DFT results

When NaReN2 (P-6m2, no. 187) is calculated with DFT-r2SCAN, the volume of the conventional unit cell is 41.88 Å³ and the number of atoms in the cell is 4.
When Na8Sr3MgNi4F24 (P1, no. 1) is calculated with r2SCAN+U, the volume of the conventional unit cell is 504.4 Å³, the number of atoms in the cell is 40 and the volume per atom is 12.61 Å³.